{"formula": "Pca21 HfO2(100) on Fm-3m KBr(100)", "xc": "r²SCAN+rVV10 with HSE06 band edges", "ΔEv (HfO2 relative to KBr) [eV]": -0.836, "ΔEc (HfO2 relative to KBr) [eV]": -0.312}
{"formula": "tetragonal BaTiO3(210)/RbYS2(10-14) interface", "xc": "r²SCAN+rVV10 with HSE06 band edges", "ΔEv (BaTiO3 relative to RbYS2) [eV]": -1.07, "ΔEc (BaTiO3 relative to RbYS2) [eV]": -1.01}
{"formula": "I-42d CdSiAs2(110) on I-42d AgGaSe2(110)", "xc": "HSE", "remark": "not checked against measurements", "ΔEv (CdSiAs2 relative to AgGaSe2) [eV]": 0.47, "ΔEc (CdSiAs2 relative to AgGaSe2) [eV]": 0.53}
{"formula": "Cu3TaS4(100)/Cu3NbS4(100) interface", "xc": "r²SCAN+rVV10 with HSE06 band edges", "ΔEv (Cu3TaS4 relative to Cu3NbS4) [eV]": 0.00556, "ΔEc (Cu3TaS4 relative to Cu3NbS4) [eV]": 0.274}
{"formula": "Ag2GeS3(100)/LuVO4(100) interface", "xc": "r²SCAN+rVV10 with HSE06 band edges", "ΔEv (Ag2GeS3 relative to LuVO4) [eV]": 2.88, "ΔEc (Ag2GeS3 relative to LuVO4) [eV]": 0.08}
{"formula": "rhombohedral GeTe(11-20)/InP(100) interface", "xc": "r²SCAN+rVV10 with HSE06 band edges", "ΔEv (GeTe relative to InP) [eV]": 0.803}
{"formula": "CrSi2(10-10)/CuInTe2(110) interface", "xc": "r²SCAN+rVV10 with HSE06 band edges", "ΔEv (CrSi2 relative to CuInTe2) [eV]": 0.23, "ΔEc (CrSi2 relative to CuInTe2) [eV]": 0.78}
{"formula": "K2PdCl6(100)/BaSnO3(100) interface, fit 2", "xc": "r²SCAN+rVV10 with HSE06 band edges", "ΔEv (K2PdCl6 relative to BaSnO3) [eV]": -0.809, "ΔEc (K2PdCl6 relative to BaSnO3) [eV]": -1.26}
{"formula": "SiS2(100)/MoSe2(0001) interface, fit 2", "xc": "r²SCAN+rVV10 with HSE06 band edges", "ΔEv (SiS2 relative to MoSe2) [eV]": -1.63, "ΔEc (SiS2 relative to MoSe2) [eV]": 0.842}
{"formula": "Ba3Nb2O8(0001)/AlN(10-10) interface", "xc": "r²SCAN+rVV10 with HSE06 band edges", "ΔEv (Ba3Nb2O8 relative to AlN) [eV]": -3.69}
{"formula": "CaZrO3(100)/SiGe(110) interface", "xc": "r²SCAN+rVV10 with HSE06 band edges", "ΔEv (CaZrO3 relative to SiGe) [eV]": -3.99, "ΔEc (CaZrO3 relative to SiGe) [eV]": 0.630}
{"formula": "F-43m SiGe(110) on I-42d CuAlSe2(110)", "xc": "HSE", "remark": "not checked against measurements", "ΔEv (SiGe relative to CuAlSe2) [eV]": 1.14}
{"formula": "ThO2(111)/YOF(0001) interface", "xc": "r²SCAN+rVV10 with HSE06 band edges", "ΔEv (ThO2 relative to YOF) [eV]": -0.226, "ΔEc (ThO2 relative to YOF) [eV]": -0.854}
{"formula": "Fm-3m NaCl(100) on F-43m GaAs(100)", "xc": "r²SCAN+rVV10 with HSE06 band edges", "ΔEv (NaCl relative to GaAs) [eV]": -3.51, "ΔEc (NaCl relative to GaAs) [eV]": 1.87}
{"formula": "CoAl2O4(110)/cubic CdS(110) interface", "xc": "r²SCAN+rVV10 with HSE06 band edges", "ΔEv (CoAl2O4 relative to CdS) [eV]": -0.26, "ΔEc (CoAl2O4 relative to CdS) [eV]": 2.72}
{"formula": "rhombohedral MoS2(0001)/InGaP2(112) [zincblende (110)] interface", "xc": "r²SCAN+rVV10 with HSE06 band edges", "ΔEv (MoS2 relative to InGaP2) [eV]": -0.176, "ΔEc (MoS2 relative to InGaP2) [eV]": -0.546}
{"formula": "P63mc BeO(0001)A on Cmc21 Si2N2O(100), fit 4", "xc": "r²SCAN+rVV10 with HSE06 band edges", "ΔEv (BeO relative to Si2N2O) [eV]": -3.84, "ΔEc (BeO relative to Si2N2O) [eV]": -0.894}
{"formula": "CeO2(110)/Mg2Sn(110) interface", "xc": "r²SCAN+rVV10 with HSE06 band edges", "ΔEv (CeO2 relative to Mg2Sn) [eV]": -2.90, "ΔEc (CeO2 relative to Mg2Sn) [eV]": 0.54}
{"formula": "InGaZnO4(11-20)/BaTe3(100) interface", "xc": "r²SCAN+rVV10 with HSE06 band edges", "ΔEv (InGaZnO4 relative to BaTe3) [eV]": -2.05, "ΔEc (InGaZnO4 relative to BaTe3) [eV]": -0.45}
{"formula": "Pmc21 AlGaN2(100) [wurtzite (11-20)] on P-4m2 AlGaAs2(112) [zincblende (110)]", "xc": "r²SCAN+rVV10 with HSE06 band edges", "ΔEv (AlGaN2 relative to AlGaAs2) [eV]": -1.82, "ΔEc (AlGaN2 relative to AlGaAs2) [eV]": 0.814}
{"formula": "WS2(0001)/GaSe(0001) (P63/mmc) interface", "xc": "r²SCAN+rVV10 with HSE06 band edges", "ΔEv (WS2 relative to GaSe) [eV]": -0.12, "ΔEc (WS2 relative to GaSe) [eV]": -0.41}
{"formula": "I-42d CuAlS2(101) on R-3m BaSiF6(11-20)", "xc": "r²SCAN+rVV10 with HSE06 band edges", "ΔEv (CuAlS2 relative to BaSiF6) [eV]": 5.55, "ΔEc (CuAlS2 relative to BaSiF6) [eV]": -1.63}
{"formula": "KO(110)/PrScO3(001) interface", "xc": "r²SCAN+rVV10 with HSE06 band edges", "remark": "4f levels left out", "ΔEv (KO relative to PrScO3) [eV]": 0.453, "ΔEc (KO relative to PrScO3) [eV]": -1.37}
{"formula": "rhombohedral Al2O3(01-12)/CdTe(110) interface", "xc": "r²SCAN+rVV10 with HSE06 band edges", "ΔEv (Al2O3 relative to CdTe) [eV]": -3.03, "ΔEc (Al2O3 relative to CdTe) [eV]": 3.87}
{"formula": "Ca2Si(001)/La2SiO5(10-1) interface", "xc": "r²SCAN+rVV10 with HSE06 band edges", "ΔEv (Ca2Si relative to La2SiO5) [eV]": 4.31, "ΔEc (Ca2Si relative to La2SiO5) [eV]": -1.25}
{"formula": "Cu2ZnSiS4(010)/V2O5(001) interface", "xc": "r²SCAN+rVV10 with HSE06 band edges", "ΔEv (Cu2ZnSiS4 relative to V2O5) [eV]": 1.88, "ΔEc (Cu2ZnSiS4 relative to V2O5) [eV]": 1.75}
{"formula": "P41212 SiO2(101) on P63/mmc MoSe2(0001)", "xc": "r²SCAN+rVV10 with HSE06 band edges", "ΔEv (SiO2 relative to MoSe2) [eV]": -4.24, "ΔEc (SiO2 relative to MoSe2) [eV]": 1.91}
{"formula": "BaSi2O5(100)/InS(010) interface", "xc": "r²SCAN+rVV10 with HSE06 band edges", "ΔEv (BaSi2O5 relative to InS) [eV]": 0.26, "ΔEc (BaSi2O5 relative to InS) [eV]": 5.05}
{"formula": "I4/mmm SrO2(001) on Fm-3m GeTe(110)", "xc": "r²SCAN+rVV10 with HSE06 band edges", "ΔEv (SrO2 relative to GeTe) [eV]": -1.82, "ΔEc (SrO2 relative to GeTe) [eV]": 2.61}
{"formula": "CaCd2Sb2(0001)/cubic ZrO2(111) interface", "xc": "r²SCAN+rVV10 with HSE06 band edges", "ΔEv (CaCd2Sb2 relative to ZrO2) [eV]": 4.30, "ΔEc (CaCd2Sb2 relative to ZrO2) [eV]": -0.12}
{"formula": "Bi2O2Se(103)/LiTa3O8(11-1) interface", "xc": "r²SCAN+rVV10 with HSE06 band edges", "ΔEv (Bi2O2Se relative to LiTa3O8) [eV]": 1.78}
{"formula": "SnSe(100) (Pnma)/Cu2CdSiS4(010) interface", "xc": "r²SCAN+rVV10 with HSE06 band edges", "ΔEv (SnSe relative to Cu2CdSiS4) [eV]": 0.862, "ΔEc (SnSe relative to Cu2CdSiS4) [eV]": -0.513}